Computed values

Task: estimate the HSE06 result for HfMnSr<sub>2</sub>O<sub>6</sub> (space group P4/mmm, no. 123).
Answer: size of the largest magnetic moment inside any manganese atomic sphere 2.59 μB

Q: What does HSE06 give for VNiF<sub>6</sub> (space group P-1, no. 2)?
A: The size of the largest magnetic moment inside any nickel atomic sphere is 1.76 μB and the size of the largest magnetic moment inside any vanadium atomic sphere is 0.79 μB.

Task: estimate the HSE06 result for ZrCuS<sub>3</sub> (space group P2<sub>1</sub>/m, no. 11).
Answer: size of the largest magnetic moment inside any copper atomic sphere 0.46 μB

Q: What does HSE06 give for Na2Cu5Si4O14 (space group P-1)?
A: The size of the largest magnetic moment inside any copper atomic sphere is 0.76 μB.

Task: estimate the HSE06 result for Ce3(BO3)2Cl3 (space group P63/m).
Answer: size of the largest magnetic moment inside any cerium atomic sphere 0.95 μB

Q: What does HSE06 give for Rb2Nb6VCl18 (space group R-3)?
A: The size of the largest magnetic moment inside any vanadium atomic sphere is 2.56 μB.

Task: estimate the HSE06 result for CrBaCsF<sub>6</sub> (space group Imma, no. 74).
Answer: size of the largest magnetic moment inside any chromium atomic sphere 2.42 μB

Task: estimate the HSE06 result for RePaMnO<sub>6</sub> (space group P-31c, no. 163).
Answer: size of the largest magnetic moment inside any manganese atomic sphere 4.25 μB and size of the largest magnetic moment inside any rhenium atomic sphere 0.82 μB

Task: estimate the HSE06 result for titanous fluoride (space group Cmmm, no. 65).
Answer: size of the largest magnetic moment inside any titanium atomic sphere 0.72 μB

Q: What does HSE06 give for Sr2MgRhO5 (space group Cmc21)?
A: The size of the largest magnetic moment inside any rhodium atomic sphere is 0.57 μB and the size of the largest magnetic moment inside any oxygen atomic sphere is 0.10 μB.

Q: What does HSE06 give for VMg<sub>30</sub>YO<sub>32</sub> (space group P4/mmm, no. 123)?
A: The size of the largest magnetic moment inside any vanadium atomic sphere is 2.24 μB.

Q: What does HSE06 give for Sc<sub>2</sub>MgBiO<sub>6</sub> (space group R3, no. 146)?
A: The size of the largest magnetic moment inside any oxygen atomic sphere is 0.18 μB and the size of the largest magnetic moment inside any bismuth atomic sphere is 0.12 μB.

Task: estimate the HSE06 result for MgV2O2F6 (space group P1).
Answer: size of the largest magnetic moment inside any vanadium atomic sphere 0.76 μB and size of the largest magnetic moment inside any oxygen atomic sphere 0.11 μB

Q: What does HSE06 give for Mn<sub>2</sub>TlBr<sub>6</sub> (space group P-31m, no. 162)?
A: The size of the largest magnetic moment inside any manganese atomic sphere is 4.50 μB.

Q: What does HSE06 give for Ni<sub>2</sub>CdF<sub>6</sub> (space group P4<sub>2</sub>/mnm, no. 136)?
A: The size of the largest magnetic moment inside any nickel atomic sphere is 1.76 μB.

Q: What does HSE06 give for Li<sub>2</sub>GeVO<sub>5</sub> (space group P4/nmm, no. 129)?
A: The size of the largest magnetic moment inside any vanadium atomic sphere is 0.71 μB.